Computed values

Crystal & Method & Remark & Mass density [g/cm^3] \\
\hline
amorphous HfO2–Al2O3–ZrO2 (60.6 mol% HfO2, 14.3 mol% Al2O3, 25.1 mol% ZrO2) & r2SCAN+rVV10 & a learned potential made the glass & 7.30 \\